crystal	space group	case	functional	maximum distance from Cr to its first-shell neighbors [angstrom]	avg. transverse strain ε_T [%]
C6CrSi4Zr	Pmm2	-3% uniaxial deformation along [001]	r²SCAN	1.954	0.972